{"compound": "PdCu2Sn4", "space_group": "R-3m", "method": "GGA-PBEsol", "cell volume (hexagonal axes, 21 atoms) [Å³]": 420.4, "volume per atom [Å³]": 20.02}
{"compound": "Gd2In", "space_group": "P63/mmc", "method": "r2SCAN meta-GGA", "cell volume (Z = 2) [Å³]": 173.2}
{"compound": "wurtzite AlSb", "method": "GGA-PBE", "cell volume (4 atoms) [Å³]": 121.0, "volume per atom [Å³]": 30.24}
{"compound": "Al3P2As", "space_group": "P3m1", "method": "r2SCAN meta-GGA", "cell volume [Å³]": 127.5, "number of formula units Z": 1, "volume per atom [Å³]": 21.25}
{"compound": "TaW3", "space_group": "Immm", "method": "HSE06 hybrid DFT", "cell volume [Å³]": 130.0, "number of formula units Z": 2}
{"compound": "Ta3Ga2N", "space_group": "P4132", "method": "r2SCAN meta-GGA", "cell volume (Z = 4) [Å³]": 340.1}
{"compound": "Y3Mn2Se2", "space_group": "R-3m", "method": "DFT-LDA", "cell volume (hexagonal axes, Z = 3) [Å³]": 418.9, "volume per atom [Å³]": 19.95}
{"compound": "LaPt2Ge2", "space_group": "I4/mmm", "method": "HSE12", "cell volume (Z = 2) [Å³]": 195.4}
{"compound": "Nb4GeC2Sb", "space_group": "P-6m2", "method": "GGA-PBEsol", "cell volume [Å³]": 118.3, "number of formula units Z": 1}
{"compound": "Hf4C2PS", "space_group": "P-6m2", "method": "r2SCAN meta-GGA", "cell volume [Å³]": 120.1, "number of atoms in the cell": 8}
{"compound": "Sr2MgH4F2", "space_group": "C2/m", "method": "r2SCAN meta-GGA", "cell volume [Å³]": 262.4, "number of atoms in the cell": 18}
{"compound": "Sr2AgHg", "space_group": "Amm2", "method": "HSE06 hybrid DFT", "cell volume [Å³]": 270.0, "number of formula units Z": 2}
{"compound": "Ga5Sb2AsSe3", "space_group": "Pmm2", "method": "GGA-PBEsol", "cell volume (11 atoms) [Å³]": 291.2}
{"compound": "Zn3GaN3", "space_group": "Pmn21", "method": "r2SCAN meta-GGA", "cell volume [Å³]": 161.4, "number of atoms in the cell": 14, "volume per atom [Å³]": 11.53}
{"compound": "Nb2TiVS6O2", "space_group": "C2/m", "method": "GGA-PBEsol", "cell volume [Å³]": 400.9, "number of formula units Z": 2, "volume per atom [Å³]": 16.70}
{"compound": "KCd(OCN)3", "space_group": "Pnma", "method": "r2SCAN meta-GGA", "cell volume (44 atoms) [Å³]": 676.3}